Simulation summary

1. VNi2Cu3O6 (C2/m): r2SCAN volume of the conventional unit cell 256.6 Å³, number of formula units Z 2, volume per atom 10.69 Å³
2. Sn5PbSe6 (C2/m): r2SCAN volume of the conventional unit cell (Z = 2) 661.7 Å³
3. YTiB4 (Pbam): r2SCAN volume of the conventional unit cell (24 atoms) 254.4 Å³
4. AlCuAg2 (Pmmm): LAK (remark: doubtful: it relaxed to a cell whose proportions differ from the given one's by over 8%) volume of the conventional unit cell (4 atoms) 65.71 Å³
5. NbScPb2O6 (P4/mmm): PBEsol volume of the conventional unit cell (10 atoms) 132.9 Å³
6. SnGaSrH (P3m1): LDA volume of the conventional unit cell (Z = 1) 82.13 Å³
7. W4TaN5 (Amm2): PBEsol volume of the conventional unit cell (Z = 2) 203.3 Å³, volume per atom 10.16 Å³
8. CdVAlO4 (Imma): HISS volume of the conventional unit cell 305.9 Å³, number of atoms in the cell 28
9. TiNiAl5 (P4/mmm): r2SCAN volume of the conventional unit cell (Z = 1) 106.5 Å³, volume per atom 15.21 Å³
10. Hf6PdSn (P3): r2SCAN volume of the conventional unit cell (24 atoms) 495.4 Å³, volume per atom 20.64 Å³
11. Al2Sn (P-3m1): PBEsol volume of the conventional unit cell (3 atoms) 61.37 Å³, volume per atom 20.46 Å³
12. CrS2 (P-3m1): rVV10 volume of the conventional unit cell 53.07 Å³, number of atoms in the cell 3
13. V2TiUO10 (Fddd): r2SCAN volume of the conventional unit cell (112 atoms) 1378 Å³, volume per atom 12.30 Å³
14. Ca2BiInO6 (R-3): r2SCAN volume of the conventional unit cell (hexagonal axes) 408.6 Å³, number of formula units Z 3
15. Sn3VS2Se6 (P3m1): rev-vdW-DF2 volume of the conventional unit cell 287.2 Å³, number of formula units Z 1
16. Mo7HfN12 (Cm): r2SCAN volume of the conventional unit cell 451.2 Å³, number of atoms in the cell 40